First-principles data

r2SCAN+rVV10 gives Sr2NiCu [R3m, no. 160] a vertical distance between the top and bottom atoms of a layer of 3.84 Å, a monolayer strain on release from the crystal of 0.9 %, an interlayer d-spacing of the bulk of 7.80 Å and a shortest interlayer contact of 4.54 Å.

r2SCAN+rVV10 gives RhPoCl [C2/m, no. 12] a vertical distance between the top and bottom atoms of a layer of 2.83 Å, an interlayer d-spacing of the bulk of 5.75 Å and a shortest interlayer contact of 3.68 Å.

r2SCAN+rVV10 gives Mg4ZnO4(OH)2 [P-3m1, no. 164] a vertical distance between the top and bottom atoms of a layer of 13.70 Å, a monolayer strain on release from the crystal of 0.0 %, an interlayer d-spacing of the bulk of 14.56 Å and a shortest interlayer contact of 1.93 Å.

r2SCAN+rVV10 predicts that BaSrNi3 [P3m1] has a vertical distance between the top and bottom atoms of a layer of 4.78 Å, a monolayer strain on release from the crystal of 0.3 %, an interlayer d-spacing of the bulk of 8.90 Å and a shortest interlayer contact of 4.68 Å.

r2SCAN+rVV10 gives ZrGeTe4 [Cmc2_1, no. 36] a vertical distance between the top and bottom atoms of a layer of 7.45 Å, an interlayer d-spacing of the bulk of 8.10 Å and a shortest interlayer contact of 3.69 Å.